PBEsol run on orthorhombic Ca-Mg-Pd-Pt compound CaMg2PdPt [Cmcm, No. 63] finished: volume of the unit cell = 406.3 Å³, number of formula units Z = 4
BEEF-vdW run on Ta2AgCl12 [P-1] finished: volume of the unit cell = 432.4 Å³, number of formula units Z = 1
r2SCAN+rVV10 run on tetragonal lead(II) selenide (PbSe) [I41/amd, No. 141] finished: volume of the unit cell (Z = 8) = 455.4 Å³
r²SCAN run on YSn2N3 [I4/mmm] finished: volume of the unit cell = 173.0 Å³, number of atoms in the cell = 12, volume per atom = 14.42 Å³